* NbWMo4 [P3m1]: PBEsol conventional cell volume (Z = 1) 94.18 Å³, volume per atom 15.70 Å³